- BiNbReO6 (Pc), transition: Néel: HSE06 fit to orders Néel temperature in the mean-field approximation from a fit to HSE06 energies of magnetic configurations 349 K, Weiss temperature θ from exchange constants fitted to HSE06 spin-configuration energies -606 K, HSE06 spin-wave bandwidth from exchange constants fitted to magnetic orderings 69 meV, magnon velocity from HSE06 energy mapping 44.0 km s⁻¹